First-principles data

According to DFT (r2SCAN), NaGaNb(PO4)3 (R3c) has a calculated direct band gap of 3.16 eV. According to hybrid DFT (HSE06), CsRbAgAs (P2₁/m, monoclinic) has a calculated direct band gap of 1.69 eV and a calculated band gap including spin-orbit coupling of 1.68 eV. According to hybrid DFT (HSE06), LaYO₃ (Ibca, orthorhombic) has a calculated direct band gap of 5.24 eV, a ρ of 5.55 g/cm³ and a formation energy with respect to competing phases of 32 meV per atom. At the hybrid DFT (HSE06) level, La₂ONAt (C2/m, monoclinic) shows a calculated direct band gap of 3.25 eV, a calculated band gap including spin-orbit coupling of 2.97 eV and a calculated minimum direct band gap with spin-orbit coupling of 3.00 eV.